LiHS in Ama2, no. 40 | r2SCAN | total spin moment: 0.00 μB per formula unit
HfCo2In in Fm-3m | r2SCAN+rVV10 (remark: other calculations of this phase find no net moment) | net magnetic moment per formula unit: 1.15 μB
BiFeO4 in Pmc21 | r2SCAN+U | total spin moment: 0.00 μB per formula unit
TiMn2Ir3 in Cmmm | r2SCAN | total spin moment: 9.05 μB per formula unit